First-principles data

With r2SCAN, we obtain for Mg14NbSb in #38 a conventional cell volume of 702.4 Å³, a number of formula units Z of 2 and a volume per atom of 21.95 Å³.

With PBE, we obtain for beryllium monoxide in #136 a conventional cell volume of 58.00 Å³ and a number of atoms in the cell of 8.

With r2SCAN, we obtain for Mg3Au2Al5 in #12 a conventional cell volume (20 atoms) of 367.8 Å³ and a volume per atom of 18.39 Å³.

Calculations on CdHg2Te3 in #44 with PET-OMat-S (machine-learned potential) yield a conventional cell volume of 441.9 Å³ and a number of atoms in the cell of 12.

With PBE, we obtain for Ti4Fe2As3 in Amm2 a conventional cell volume of 262.6 Å³ and a number of atoms in the cell of 18.

Calculations on RbTlZn2P2 in #164 with MS-B86bl yield a conventional cell volume (Z = 1) of 152.7 Å³.

Calculations on Rh2CoPtAl4 in #166 with HSE06 (remark: doubtful) yield a conventional cell volume (hexagonal axes, Z = 3) of 317.0 Å³.

With PBEsol, we obtain for Cs2Pt3S2Se2 in Fmm2 a conventional cell volume of 989.2 Å³ and a number of formula units Z of 4.

Calculations on CaInP in #156 with r2SCAN yield a conventional cell volume (3 atoms) of 78.09 Å³.

Calculations on TaWRe in #99 with r2SCAN yield a conventional cell volume of 289.8 Å³ and a number of atoms in the cell of 18.

With r2SCAN, we obtain for AgRu(SO4)2 in C2/m a conventional cell volume (24 atoms) of 304.6 Å³ and a volume per atom of 12.69 Å³.

Calculations on Mo2Ru2N in #194 with r2SCAN yield a conventional cell volume (Z = 2) of 126.1 Å³.

With r2SCAN+U+rVV10, we obtain for K2NiMnCl6 in #127 a conventional cell volume (Z = 2) of 461.6 Å³ and a volume per atom of 23.08 Å³.

Calculations on MgAl2Se4 in #82 with PBE yield a conventional cell volume (14 atoms) of 366.2 Å³ and a volume per atom of 26.16 Å³.

Calculations on Cs2InF5 in #123 with PBEsol yield a conventional cell volume (8 atoms) of 184.7 Å³.

With r2SCAN, we obtain for Lu2NS in #160 a conventional cell volume (hexagonal axes) of 196.2 Å³ and a number of atoms in the cell of 12.

With r2SCAN, we obtain for Ni15GeSi4 in #123 a conventional cell volume of 210.4 Å³ and a number of atoms in the cell of 20.

With PET-OMat-S (machine-learned potential), we obtain for LaAlSe2 in Cm a conventional cell volume of 403.1 Å³ and a number of formula units Z of 4.

Calculations on Sr2PtZn in #160 with LDA yield a conventional cell volume (hexagonal axes, 12 atoms) of 368.6 Å³.

With PBE, we obtain for MnP-type WP in Pnma a conventional cell volume (Z = 4) of 117.6 Å³ and a volume per atom of 14.70 Å³.

Calculations on Si5GeSn4 in #119 with HSE06 yield a conventional cell volume of 518.5 Å³, a number of atoms in the cell of 20 and a volume per atom of 25.93 Å³.

With r2SCAN+D3(BJ), we obtain for BiSbTe3 in R3m a conventional cell volume (hexagonal axes) of 507.1 Å³, a number of formula units Z of 3 and a volume per atom of 33.81 Å³.

With r2SCAN, we obtain for CsRbLi4Cl6 in #12 a conventional cell volume (24 atoms) of 571.5 Å³.

Calculations on HfTa2N in P4/nmm with PBEsol yield a conventional cell volume of 118.6 Å³ and a number of formula units Z of 2.